With r2SCAN, we obtain for scheelite-type neodymium(III) arsenate (temperature: 300 K) a κph ∥ a of 9.4 W/(m K), a κ_lat (b axis) of 9.4 W/(m K) and a lattice thermal conductivity κl in the c direction of 6.8 W/(m K).
With r2SCAN, we obtain for FeNi₃Ge [C2/c] an electric field gradient (EFG) Vzz at iron nuclei of 1.48 ×10²¹ V/m², an asymmetry parameter of the electric field gradient at Fe of 0.08, an electric field gradient (EFG) Vzz at germanium nuclei of -1.36 ×10²¹ V/m², an asymmetry parameter of the electric field gradient at Ge of 0.23, an absolute value of the nuclear quadrupole coupling constant of germanium of 6.45 MHz and a maximum germanium nuclear quadrupole resonance (NQR) frequency of 1.07 MHz.
Calculations on CaYO₂(O₂) [Cm] with HSE06 yield a calculated bandgap energy of 2.13 eV.
Calculations on LaPt₆B₂ [P6/mmm] with r2SCAN yield a calculated bandgap energy of 0.00 eV.